Calculated properties

We ran r2SCAN+rVV10 on Tl2LaPuSe4 (P2/m) and found that its lanthanum electric field gradient (Vzz) is 4.22 ×10²¹ V/m², its asymmetry parameter η of the La EFG tensor is 0.27, its magnitude of e²qQ/h at the La site is 21.0 MHz and its highest ν_NQR(La) is 4.47 MHz.